DFT results

DFT-r2SCAN run on Ag2Se in Cmcm finished: volume of the unit cell = 230.9 Å³, number of atoms in the cell = 12, volume per atom = 19.24 Å³
DFT-r2SCAN run on HfNiAl in P-62m finished: volume of the unit cell (9 atoms) = 138.9 Å³, volume per atom = 15.43 Å³